Computed values

rVV10 run on BN (Fmm2) finished: unit-cell volume (8 atoms) = 72.29 Å³, volume per atom = 9.037 Å³
DFT (r2SCAN) run on Sr2Cu9Al (Cmmm) finished: cell volume V (Z = 2) = 385.0 Å³
DFT (PBEsol) run on SnOS (P2_13) finished: unit cell volume (Z = 4) = 188.0 Å³
DFT (r2SCAN) run on RuAsTe (P2_1/c) finished: unit cell volume = 239.2 Å³, number of atoms in the cell = 12
DFT-LDA run on ZnMg2S2Se (I4mm) finished: volume of the unit cell (Z = 2) = 207.0 Å³, volume per atom = 17.25 Å³
DFT (r2SCAN) run on ordered W0.625Mo0.375 (P4/mmm) finished: volume of the unit cell (8 atoms) = 126.4 Å³
SevenNet-0 (machine-learned potential) run on PtLi2C2 (P-3m1) finished: volume of the conventional unit cell = 71.48 Å³, number of formula units Z = 1
r2SCAN+rVV10 run on NF3 (P6_3mc) finished: unit-cell volume = 108.0 Å³, number of atoms in the cell = 8, volume per atom = 13.50 Å³
MACE-MPA-0 (machine-learned potential) run on PbSiGe2 (R3m) finished: unit-cell volume (hexagonal axes) = 317.3 Å³, number of atoms in the cell = 12
r2SCAN+rVV10 run on Cs3KSe2 (P-4m2) finished: cell volume (6 atoms) = 275.9 Å³, volume per atom = 45.99 Å³
MACE-MPA-0 (machine-learned potential) run on AlInO3 (R3m) finished: unit cell volume (hexagonal axes) = 164.9 Å³, number of formula units Z = 3, volume per atom = 11.00 Å³
PET-OMat-S (machine-learned potential) run on Ru3MnGe4 (R3) finished: conventional cell volume (hexagonal axes) = 347.1 Å³, number of atoms in the cell = 24
SevenNet-l3i5 (machine-learned potential) run on Sn4SSe7 (C2) finished: unit cell volume = 815.7 Å³, number of formula units Z = 2
DFT (r2SCAN) run on Ag3Ca3SbP2 (P-6) finished: conventional cell volume (Z = 1) = 194.7 Å³
DFT (PBEsol) run on Hg3Au2Y2 (C2/m) finished: cell volume = 307.4 Å³, number of formula units Z = 2
DFT (PBE) run on PbGe5 (C2/m) finished: unit cell volume = 640.4 Å³, number of atoms in the cell = 24